Simulation summary

We ran SevenNet-l3i5 (machine-learned potential) on orthorhombic Co2B in No. 62 (remark: doubtful: it relaxed to a cell whose proportions differ from the given one's by over 8%; without LO-TO splitting) and found that its highest zone-center phonon is 612 cm-1.
We ran r2SCAN on orthorhombic Ba3SiO in No. 74 (6 GPa) and found that its volume is 27.5 Å³/atom.
We ran r2SCAN+rVV10 on In4Pb3GeTe4 in Cm and found that its volume is 36.0 Å³/atom.
When amorphous As38Te62 is calculated with r2SCAN+rVV10 (remark: a learned potential made the glass; its conductivities tend to be high), the Cahill-Pohl minimum thermal conductivity at 300 K is 0.25 W/(m K), the Cahill-Pohl minimum thermal conductivity at high temperature is 0.25 W/(m K), the longitudinal speed of sound is 2.22 km/s and the transverse speed of sound is 1.18 km/s.
When Rb2PtO2 in I4/mmm is calculated with r2SCAN, the energy above hull is 0.0 meV/atom, the cohesive energy is 3.74 eV/atom, the density is 5.50 g/cm³ and the formation energy with spin-orbit coupling is -1.153 eV/atom.
We ran PBEsol on tetragonal Li7O2I3 in No. 139 and found that its lowest optical phonon at the zone centre (negative if imaginary) is 54.23 cm⁻¹, its mean electronic relative permittivity is 4.322, its mean lattice thermal conductivity at 300 K is 1.803 W/(m K), its lattice thermal conductivity across the c axis at 300 K is 2.241 W/(m K), its lattice thermal conductivity along the c axis at 300 K is 0.926 W/(m K) and its mean lattice thermal conductivity at 300 K with a single isotope of each element is 1.812 W/(m K).
We ran r2SCAN on orthorhombic Mg3Rh2Pt in No. 65 and found that its volume is 14.9 Å³/atom.
When holes in rock-salt BaS in Fm-3m is calculated with HSE06+SOC, the Seebeck coefficient at 600 K (doping 1e+18 per cm³) is 754 μV/K, the Seebeck coefficient at 600 K (doping 1e+19 per cm³) is 556 μV/K, the Seebeck coefficient at 600 K (doping 1e+20 per cm³) is 363 μV/K and the Seebeck coefficient at 600 K (doping 1e+21 per cm³) is 193 μV/K.